LiMnB$_{4}$ (P6/mmm, no. 191) by DFT (r2SCAN) (remark: the magnetic order is undecided) -> largest atomic moment 2.67 μB, magnetisation 0.00 T, size of the spin polarisation at Fermi level 0.0 %, lead of parallel spins over the best other order -1 meV per magnetic atom